Simulation summary

compound & symmetry & functional & remark & result \\
\hline
hexagonal N₂NbTa & P6̄, hexagonal & SevenNet-0 (machine-learned potential) & - & unit cell volume 139.9 Å³; number of formula units Z 3 \\
trigonal As₂B₂GaN & P3m1, trigonal & PET-OMAD-S (machine-learned potential) & - & unit cell volume 78.18 Å³; number of atoms in the cell 6 \\
rhombohedral GaInMg₃O₆ & R3m, rhombohedral & r2SCAN & - & unit cell volume (hexagonal axes) 387.4 Å³; number of formula units Z 3 \\
trigonal As₂C₂HfZr₃ & P3m1, trigonal & PBEsol & - & unit cell volume 126.9 Å³; number of atoms in the cell 8 \\
Na5InTe3 & P21/c & r2SCAN+rVV10 & - & unit cell volume (36 atoms) 1109 Å³ \\
trigonal AgCoNi & P3m1, trigonal & PBEsol & doubtful & unit cell volume (Z = 1) 37.94 Å³ \\
orthorhombic F₁₂GeK₂W & Cmmm, orthorhombic & PET-MAD-S 1.6 (machine-learned potential) & - & unit cell volume 520.9 Å³; number of formula units Z 2 \\
tetragonal Ca₄F₂Sb₃Sr₂ & I4/mmm, tetragonal & r2SCAN+rVV10 & - & unit cell volume (22 atoms) 588.5 Å³; volume per atom 26.75 Å³ \\
orthorhombic AuRh₃ & Cmmm, orthorhombic & r2SCAN & - & unit cell volume (Z = 2) 117.4 Å³ \\
Te & P41 & r2SCAN+D3(BJ) & - & unit cell volume 139.7 Å³; number of atoms in the cell 4; volume per atom 34.91 Å³ \\
hexagonal CSc₂Zn & P6₃/mmc, hexagonal & r2SCAN & - & unit cell volume 136.0 Å³; number of formula units Z 2 \\
monoclinic Ga₃SeTe₂ & Cm, monoclinic & PBE+D3(BJ) & - & unit cell volume 671.1 Å³; number of formula units Z 4 \\
Cu2Nb8O21 & C2/m & HSE06 & - & unit cell volume (Z = 2) 675.8 Å³ \\
TaPt2Ni & Pmmn & r2SCAN+rVV10 & - & unit cell volume 114.7 Å³; number of atoms in the cell 8 \\
monoclinic LaNbS₆Sc₂ & P2₁/c, monoclinic & r2SCAN+rVV10 & - & unit cell volume (80 atoms) 1702 Å³ \\
tetragonal AlGe₃Sr₂Zn₄ & P4̄m2, tetragonal & r2SCAN & - & unit cell volume (Z = 1) 201.0 Å³; volume per atom 20.10 Å³ \\
PbSn5C6 & P3m1 & PET-MAD-S 1.6 (machine-learned potential) & - & unit cell volume 197.4 Å³; number of atoms in the cell 12 \\
orthorhombic BeCrCsS₃ & Cmcm, orthorhombic & r2SCAN & - & unit cell volume 524.9 Å³; number of atoms in the cell 24 \\
Hf2CoN2 & I4/mmm & PBEsol & - & unit cell volume (10 atoms) 114.0 Å³ \\
rock-salt scandium nitride & Fm3̄m, cubic & r2SCAN & - & unit cell volume (Z = 4) 91.73 Å³ \\
orthorhombic potassium ferrite & Immm, orthorhombic & r2SCAN+U & - & unit cell volume 265.6 Å³; number of formula units Z 4; volume per atom 16.60 Å³ \\
CaRuO3 & Cmcm & r2SCAN & - & unit cell volume (Z = 4) 223.2 Å³ \\
Li5Cd4 & P-3m1 & MACE-MPA-0 (machine-learned potential) & - & unit cell volume (9 atoms) 170.3 Å³ \\
monoclinic AlAs₄Ga₂In & Cm, monoclinic & SevenNet-l3i5 (machine-learned potential) & - & unit cell volume 402.7 Å³; number of atoms in the cell 16 \\
cubic La₂S₇Zr₂ & Fd3̄m, cubic & SevenNet-l3i5 (machine-learned potential) & - & unit cell volume 2219 Å³; number of atoms in the cell 88; volume per atom 25.21 Å³ \\
monoclinic FeGa₂Pt & P2₁, monoclinic & r2SCAN & - & unit cell volume 114.2 Å³; number of atoms in the cell 8 \\
triclinic FeMg₂O₃ & P1̄, triclinic & r2SCAN+U & - & unit cell volume (6 atoms) 57.72 Å³; volume per atom 9.620 Å³ \\
monoclinic F₄IRb & C2/c, monoclinic & r2SCAN & - & unit cell volume 477.8 Å³; number of atoms in the cell 24 \\
hexagonal Ge₃Hf₃N₈ & P6̄, hexagonal & PET-OMat-S (machine-learned potential) & - & unit cell volume 208.9 Å³; number of formula units Z 1 \\
trigonal BaCl₆Sr₂ & P3̄m1, trigonal & r2SCAN & - & unit cell volume 269.8 Å³; number of atoms in the cell 9 \\
rhombohedral Ag₂AlCsF₆ & R3̄, rhombohedral & r2SCAN & - & unit cell volume (hexagonal axes) 487.8 Å³; number of formula units Z 3 \\
monoclinic Ge₃Pb & C2/m, monoclinic & PET-OMAD-S (machine-learned potential) & - & unit cell volume 433.2 Å³; number of formula units Z 4 \\